Computed values

At the PBEsol level, Hf4Ir4BiSb3 (space group P-43m, #215) shows a unit cell volume of 249.6 Å³, a number of formula units Z of 1 and a volume per atom of 20.80 Å³.
According to PBE+D3(BJ), Sn3ReS6Se2 (space group P3m1, #156) has a unit cell volume of 254.6 Å³ and a number of formula units Z of 1.
According to r2SCAN, SrYAu (space group P4/nmm, #129) has a unit-cell volume of 193.4 Å³ and a number of atoms in the cell of 6.
According to optB88-vdW, ordered W0.375Mo0.625 (space group Im-3m, #229) has a unit-cell volume of 253.9 Å³ and a number of atoms in the cell of 16.
According to r2SCAN, MoMnSb2 (space group P2_1/m, #11) has a unit cell volume (8 atoms) of 162.7 Å³.
At the r²SCAN+U level, Ca3CuNi2(PO4)4 (space group C2/c, #15) shows a unit cell volume of 1273 Å³, a number of formula units Z of 4 and a volume per atom of 12.24 Å³.
According to rev-vdW-DF2, NbRe2 (space group I4/mmm, #139) has a volume of the conventional unit cell of 94.98 Å³ and a number of formula units Z of 2.
According to r2SCAN, strontium zirconate (space group R-3c, #167) has a unit cell volume (hexagonal axes, Z = 6) of 418.4 Å³.
According to GAM, GaAl4N5 (space group R3m) has a unit-cell volume (hexagonal axes) of 326.6 Å³, a number of atoms in the cell of 30 and a volume per atom of 10.89 Å³.
At the r²SCAN+rVV10 level, stannite Cu2BeSnS4 shows a volume of the unit cell of 289.8 Å³ and a number of atoms in the cell of 16.
According to r²SCAN+rVV10, Ba2CdSe3 (space group Pnma, #62) has a volume of the conventional unit cell of 745.0 Å³ and a number of formula units Z of 4.
At the r²SCAN+rVV10 level, BaGa2H2 (space group P-3m1, #164) shows a unit cell volume of 85.88 Å³, a number of atoms in the cell of 5 and a volume per atom of 17.18 Å³.
According to r2SCAN, T2-MgAl2C2 has a unit cell volume of 57.00 Å³, a number of formula units Z of 1 and a volume per atom of 11.40 Å³.
At the PET-OMat-S (machine-learned potential) level, In2AlSb3 (space group P3m1, #156) shows a unit-cell volume of 206.0 Å³ and a number of atoms in the cell of 6.
At the PBEsol level, CdScAsS (space group R3m, #160) shows a volume of the unit cell (hexagonal axes, Z = 3) of 313.8 Å³ and a volume per atom of 26.15 Å³.
At the r2SCAN level, La2Fe2Co12Pt3 (space group R3m, #160) shows a volume of the unit cell (hexagonal axes) of 799.1 Å³ and a number of formula units Z of 3.